| crystal | space group | functional | result |
|---|---|---|---|
| CuH<sub>12</sub>I<sub>4</sub>N<sub>4</sub> | C2/m, monoclinic | HSE06 | theoretical least direct gap 2.47 eV; theoretical band gap with spin-orbit coupling 2.35 eV |
| Cd<sub>2</sub>HgSSe<sub>2</sub> | Cmc2<sub>1</sub>, orthorhombic | r²SCAN and r²SCAN+rVV10 | electronic permittivity 7.28; ionic permittivity 5.12; refractive index 2.70; birefringence 0.027; reflectance below the gap 0.211; electronic polarisability 26.6 Å³ per formula unit |
| Al<sub>5</sub>Ti | C2/m, monoclinic | LDA | volume 15.7 Å³/atom |
| Ir<sub>4</sub>Nb<sub>3</sub>V | P2/m, monoclinic | r²SCAN | states at Fermi level with spin-orbit coupling 0.72 per eV per atom; cohesive energy with spin-orbit coupling 6.71 eV/atom |